KNaS [P4/nmm], neutral K vacancy, 24-atom cell by revTPSS → total magnetization of the cell 1 Bohr magnetons, maximum atom-resolved spin moment 0.093 Bohr magnetons
silver cobalt fluoride (AgCoF4) [Cmmm, #65], substitutional iridium on the cobalt site (Ir_{Co}), substituted fraction x = 1/4 by DFT (LDA) (remark: not the ground state; doubtful: the moment doesn't fit the electron count, so bands are partly filled on this k-mesh) → total magnetization of the cell 10.55 Bohr magnetons, maximum atom-resolved spin moment 2.835 Bohr magnetons
indium gallium nitride (InGaN2) [Cc, #9], substitutional cadmium on the indium site (Cd_{In}) (site 1 of 2), substituted fraction x = 1/12 by DFT (PBEsol) (remark: doubtful) → total magnetization of the cell 0.437 Bohr magnetons, maximum atom-resolved spin moment 0.075 Bohr magnetons
lanthanum nickel indium sulfide (La3NiInS7) [P6_3, #173], substitutional chlorine on the sulfur site (Cl_{S}) (site 1 of 3), substituted fraction x = 1/14 by r2SCAN+rVV10 (remark: not the ground state) → total magnetization of the cell 3 Bohr magnetons
silicon carbide [P3m1, #156], substitutional copper on the silicon site (Cu_{Si}) (site 5 of 5), substituted fraction x = 1/35 by DFT (LDA) → total magnetization of the cell 2.999 Bohr magnetons, maximum atom-resolved spin moment 0.614 Bohr magnetons
InYAl2N4 [P3m1], neutral In interstitial, under +3% of biaxial strain in the (0001) plane (on the ordered crystal's own axes), 32-atom cell by OFR2 (remark: doubtful: the moment doesn't fit the electron count, so bands are partly filled on this k-mesh) → total magnetization of the cell 0.741 Bohr magnetons, maximum atom-resolved spin moment 0.085 Bohr magnetons
CuFeSe2 [P-42m], Pt substituting for Cu (6-fold site), 1 in 8 by vdW-DF-cx (remark: doubtful) → total magnetization of the cell 0.001 Bohr magnetons, maximum atom-resolved spin moment 3.126 Bohr magnetons
barium hafnium titanium oxide (Ba3HfTi2O9) [P-3m1, #164], substitutional gallium on the titanium site (Ga_{Ti}), substituted fraction x = 1/6 by DFT (r2SCAN) (remark: doubtful) → total magnetization of the cell 1 Bohr magnetons
RbKBrI [P4/mmm, #123], substitutional selenium on the iodine site (Se_{I}), substituted fraction x = 1/8 by DFT (PBEsol) → total magnetization of the cell 0.998 Bohr magnetons, maximum atom-resolved spin moment 0.490 Bohr magnetons
Ca2NI [P63/mmc], neutral I vacancy, 32-atom cell by r2SCAN+D3(BJ) → total magnetization of the cell 0.999 Bohr magnetons, maximum atom-resolved spin moment 0.021 Bohr magnetons
chalcopyrite silver aluminum selenide, substitutional tantalum on the aluminum site (Ta_{Al}), substituted fraction x = 1/8 by DFT (r2SCAN) → total magnetization of the cell 2 Bohr magnetons, maximum atom-resolved spin moment 1.177 Bohr magnetons
LiNbO3-type zinc metastannate, substitutional tungsten on the zinc site (W_{Zn}), substituted fraction x = 1/8 by DFT (r2SCAN) (remark: doubtful: the moment doesn't fit the electron count, so bands are partly filled on this k-mesh) → total magnetization of the cell 3.006 Bohr magnetons, maximum atom-resolved spin moment 1.616 Bohr magnetons